{"compound": "MgAuP", "space_group": "P6₃/mmc", "method": "PBEsol", "cell volume V (Z = 2) [Å³]": 107.7}
{"compound": "AlSn3Cu2", "space_group": "Fmm2", "method": "PBEsol", "cell volume V [Å³]": 452.0, "number of atoms in the cell": 24}
{"compound": "BaZn2P2", "space_group": "P63/mmc", "method": "r2SCAN", "cell volume V [Å³]": 256.4, "number of formula units Z": 2}
{"compound": "BaSrZrNbO₆", "space_group": "P4mm", "method": "PET-OMAD-S (machine-learned potential)", "cell volume V [Å³]": 138.1, "number of formula units Z": 1}
{"compound": "BaSrZnTeO6", "space_group": "Cm", "method": "HSE06", "cell volume V [Å³]": 261.3, "number of atoms in the cell": 20}
{"compound": "Mn₄Fe₃", "space_group": "I4/mmm", "method": "r2SCAN", "cell volume V (Z = 2) [Å³]": 180.7, "volume per atom [Å³]": 12.91}
{"compound": "MnFe₄Ga", "space_group": "P3m1", "method": "r2SCAN", "cell volume V (Z = 1) [Å³]": 72.96, "volume per atom [Å³]": 12.16}
{"compound": "CsRbZrF₆", "space_group": "P3m1", "method": "PBEsol", "cell volume V [Å³]": 164.6, "number of atoms in the cell": 9}
{"compound": "Ag₂HgGeSe₃S", "space_group": "Cm", "method": "r²SCANh", "cell volume V [Å³]": 408.0, "number of atoms in the cell": 16}
{"compound": "WGe", "space_group": "P-6m2", "method": "PBE", "cell volume V [Å³]": 32.17, "number of atoms in the cell": 2, "volume per atom [Å³]": 16.08}
{"compound": "Sc₄Ru₃In", "space_group": "P4/mmm", "method": "r2SCAN", "cell volume V [Å³]": 141.0, "number of formula units Z": 1}
{"compound": "In₃NP₂", "space_group": "P6₃mc", "method": "PET-MAD-S 1.6 (machine-learned potential)", "cell volume V (12 atoms) [Å³]": 264.6}
{"compound": "Lu₂GaAlO₆", "space_group": "R3", "method": "PBE", "cell volume V (hexagonal axes) [Å³]": 334.7, "number of formula units Z": 3}
{"compound": "Sr2In5Al3", "space_group": "P-4m2", "method": "r2SCAN", "cell volume V [Å³]": 263.5, "number of atoms in the cell": 10}
{"compound": "Hf₂Ti₂N₃", "space_group": "R-3m", "method": "r2SCAN", "cell volume V (hexagonal axes, 21 atoms) [Å³]": 252.8}
{"compound": "LuReB₂", "space_group": "Pnma", "method": "r2SCAN", "cell volume V [Å³]": 193.1, "number of atoms in the cell": 16}